Simulation summary

compound & symmetry & case & theory & valence band maximum below the vacuum level [eV] \\
\hline
Ba2Ti6O13 & C2/m & (100) surface, ending in half a plane of O over Ba, from the bulk band edges & HSE & 3.33 \\